Simulation summary

| crystal | symmetry | system | method | remark | result | expt. |
|---|---|---|---|---|---|---|
| barium zirconium borate | R$\bar{3}$, No. 148 | oxygen self-interstitial | HSE06 hybrid DFT | - | donor level (+/0) above E$_{v}$ 0.36 eV; donor level (+/0) below E$_{c}$ 5.69 eV; transition level (0/2−) above E$_{v}$ 2.22 eV; transition level (0/2−) below E$_{c}$ 3.83 eV | - |
| chalcopyrite MgSnP$_{2}$ | - | hydrogen at an interstitial site, at the allowed chemical potentials that minimize its formation energy | r2SCAN with HSE06 band edges | - | energy of formation for net charge +1 with the electron chemical potential at the VBM 0.36 eV; energy of formation for net charge 0 with the electron chemical potential at the VBM 2.14 eV; energy of formation for net charge -1 with the electron chemical potential at the VBM 3.34 eV; energy of formation for net charge -2 with the electron chemical potential at the VBM 6.17 eV | - |
| K$_{3}$Na$_{2}$AuP$_{2}$ (potassium sodium gold phosphide) | P6$_{3}$/mmc, No. 194 | - | HSE06 hybrid DFT | - | calculated E$_{g}$ (direct) 1.25 eV; calculated band gap including spin-orbit coupling 1.20 eV; calculated minimum direct band gap with spin-orbit coupling 1.20 eV | - |
| C1 N1 S2 Sc3 Y1 | C2/m, No. 12 | - | DFT (PBEsol) | - | DOS near E$_{F}$ (about ±0.4 eV) 0.246 states/eV per atom; Y$_{4}$CNS$_{2}$–Sc$_{4}$CNS$_{2}$ mixing energy (P2/m endmembers as reference) 41.06 meV per atom | - |
| Y-Co compound YCo$_{5}$ | P6/mmm, No. 191 | - | r2SCAN meta-GGA | - | cohesive energy per atom 4.70 eV atom⁻¹; calculated density 7.71 g/cm³ | density 7.6 g/cm³ (X-ray density) |
| pentatungsten trisilicide | I4/mcm, No. 140 | - | r2SCAN meta-GGA | - | shear modulus μ 107 GPa; tensile modulus 284 GPa | - |
| Ti$_{3}$NbN$_{4}$ (titanium niobium nitride) | Pm$\bar{3}$m, No. 221 | - | DFT-LDA | - | volume 9.4 A^3/atom | - |
| YMgCuP2 | P3m1 | (10-12) surface, ending in P over Mg, from the bulk band edges | HSE06 hybrid DFT | - | surface electron affinity χ 3.21 eV | - |
| Ca$_{3}$Hf$_{2}$ZrN$_{6}$ (calcium hafnium zirconium nitride) | C2/m, No. 12 | calculated at 600 K | r2SCAN meta-GGA | - | wavenumber below which vibrational modes carry 50% of the heat current 84 cm⁻¹; wavenumber below which vibrational modes carry 90% of the heat current 316 cm⁻¹ | - |
| Hf3 K2 O8 | P2$_{1}$/m, No. 11 | - | r2SCAN0 | - | high-frequency dielectric constant ε$_{∞}$ 3.06; lowest zone-centre optical mode frequency 64 cm⁻¹; highest zone-centre phonon wavenumber with the longitudinal-optical (LO) correction 1012 cm⁻¹ | - |
| Se1 Te2 | - | ultrathin sheet, parallel-stacked bilayer, Te on top of Se | rVV10 | - | bilayer binding energy 0.281 J/m² | - |
| amorphous HfO$_{2}$-SiO$_{2}$ (26 mol% SiO$_{2}$, balance HfO$_{2}$) | - | - | r2SCAN+rVV10 | a learned potential made the glass; this method failed its lab check; its conductivities tend to be low | Allen–Feldman κ at 100 K 0.339 W/mK; Allen–Feldman κ at 150 K 0.462 W/mK; Allen–Feldman κ at 200 K 0.556 W/mK; Allen–Feldman κ at 250 K 0.626 W/mK; Allen–Feldman κ at 400 K 0.744 W/mK; Allen–Feldman κ at 500 K 0.783 W/mK | - |